Calculated properties

Ir$_{2}$Pt$_{7}$ (P-31m) by LDA (VWN) → density of states within about 0.2 eV of the Fermi level 1.625 states/eV per atom
CaGeN2 (Pna21) by DFT-r2SCAN → distance to the next valence band 0.00 eV
CrO$_{2}$F$_{2}$ (chromyl fluoride) (P2$_{1}$/c) by DFT-HSE06 → theoretical layer band gap 4.46 eV
Y$_{2}$NI$_{3}$ (C2/m) by r2SCAN+rVV10 → nearest neighbours (Y–N) 2.23 Å, nearest neighbours (Y–I) 3.09 Å
NaBO2 (R-3c) by DFT-r2SCAN → mean Bader charge (Na) 0.89 e, mean Bader charge (B) 2.40 e, mean Bader charge (O) -1.65 e
ZnInGaO$_{4}$ (indium gallium zinc oxide) (R3m), point defect $\mathrm{As_{i}}$ by r2SCAN with HSE06 band edges → zero phonon line (hole capture at charge +1) 2.16 eV, relaxation energy (hole capture at charge +1) 0.87 eV, mean phonon energy (hole capture at charge +1) 53 meV, lower bound on the Huang Rhys factor (hole capture at charge +1) 16.4, classical barrier to nonradiative capture (hole capture at charge +1) 0.48 eV, emission peak if radiative (hole capture at charge +1) 1.29 eV
hexagonal lanthana, $\mathrm{Sr_{La}}$–$\mathrm{V_{La}}$ complex by DFT-HSE06 → binding energy (positive if they attract) (Sr_La(-1) + v_La(-3) → Sr_La–v_La(-4)) -0.32 eV
Tl$_{4}$BiSc$_{3}$Te$_{8}$ (R-3m) by r2SCAN+rVV10 → energy above hull 8 meV/atom, cohesive energy 3.68 eV/atom, density 7.04 g/cm³, formation energy with spin-orbit coupling -0.836 eV/atom, states at Fermi level with spin-orbit coupling 0.03 per eV per atom